First-principles data

Bi2SnS4 (R-3m) was studied in HSE06+D3, where its volume of the conventional unit cell (hexagonal axes) equals 513.2 Å³ and its number of atoms in the cell equals 21. Within r2SCAN, CuSiPS (No. 160) is found to have a volume of the unit cell (hexagonal axes) of 212.4 Å³ and a number of formula units Z of 3. Ba2Ta5O9 (P4/mmm) was studied in r2SCAN, where its unit cell volume equals 212.3 Å³ and its number of formula units Z equals 1. SrAuNiBiSb (No. 129) was studied in PBEsol, where its volume of the unit cell equals 231.7 Å³ and its number of formula units Z equals 2. Within r2SCAN, Al4InN5 (No. 166) is found to have a unit cell volume (hexagonal axes) of 273.1 Å³ and a number of formula units Z of 3. Within r²SCAN+rVV10, CdInPTe (No. 160) is found to have a unit cell volume (hexagonal axes) of 354.8 Å³, a number of formula units Z of 3 and a volume per atom of 29.57 Å³. Within r²SCAN0, MgCd6SeTe6 (No. 160) is found to have a volume of the conventional unit cell (hexagonal axes, Z = 3) of 1409 Å³. Sr2FeO3F (P4/nmm) was studied in r²SCAN+U, where its conventional cell volume equals 196.4 Å³, its number of atoms in the cell equals 14 and its volume per atom equals 14.03 Å³. NaTaO3 (R-3) was studied in r2SCAN, where its conventional cell volume (hexagonal axes) equals 384.6 Å³, its number of atoms in the cell equals 30 and its volume per atom equals 12.82 Å³. Within r2SCAN, K3Ni2O4 (Cmcm) is found to have a cell volume (Z = 4) of 571.3 Å³. Within rVV10, Ge5SnS5Te (No. 156) is found to have a conventional cell volume (Z = 1) of 300.0 Å³ and a volume per atom of 25.00 Å³. Within HSE06+D3, Fe2BP3O12 (No. 176) is found to have a unit cell volume of 410.4 Å³ and a number of atoms in the cell of 36. Within r2SCAN, ZrPd8Sn2 (C2/m) is found to have a volume of the conventional unit cell of 361.7 Å³ and a number of atoms in the cell of 22. RuSi3O8 (No. 71) was studied in r2SCAN, where its cell volume (24 atoms) equals 204.6 Å³ and its volume per atom equals 8.527 Å³. SnGeSe2 (Pmc21) was studied in rev-vdW-DF2, where its unit cell volume equals 202.5 Å³ and its number of formula units Z equals 2. Within BEEF-vdW, RbCuSi2 (No. 131) is found to have a volume of the unit cell of 366.5 Å³ and a number of formula units Z of 2.